LaPtAs2 in Pnma
functional: r2SCAN
total magnetic moment per formula unit: 0.00 μB

hexagonal Ra3CoO5 in #186
functional: r2SCAN+U
total magnetic moment per formula unit: 0.00 μB

tetragonal CoNi2Pt in #139
functional: r2SCAN
total magnetic moment per formula unit: 3.90 μB

tetragonal Ca3Sc5Al4 in #123
functional: r2SCAN
total magnetic moment per formula unit: 0.70 μB

β-WB in Cmcm
functional: r2SCAN
total magnetic moment per formula unit: 0.00 μB

rhombohedral RuVO3 in #161
functional: PBE
remark: another spin order may be lower
total magnetic moment per formula unit: 1.0 μB

tetragonal Ca2ZnN2 in #139
functional: HSEsol
total magnetic moment per formula unit: 0.00 μB

FeCo3 in Pmmm
functional: SCAN
remark: another spin order may be lower
total magnetic moment per formula unit: 7.98 μB

Rh2Cu3 in I4/mmm
functional: WC
remark: doubtful; another spin order may be lower
total magnetic moment per formula unit: 0.95 μB

tetragonal HfRu2RhIn2 in #123
functional: r2SCAN
total magnetic moment per formula unit: 0.00 μB

hexagonal TmNiGe in #194
functional: SCAN+rVV10
remark: another spin order may be lower
total magnetic moment per formula unit: 1.79 μB

CdSnCu2O4 in Imm2
functional: PBEsol
remark: not the ground state
total magnetic moment per formula unit: 0.67 μB

monoclinic Mg3CdSb4 in #4
functional: r2SCAN+rVV10
total magnetic moment per formula unit: 0.00 μB

monoclinic MnZnS2 in #8
functional: PBE
total magnetic moment per formula unit: 0.00 μB

rhombohedral tribarium dinitride in #167
functional: r2SCAN
total magnetic moment per formula unit: 0.00 μB

LiEuCdGe in F-43m
functional: r2SCAN
total magnetic moment per formula unit: 0.00 μB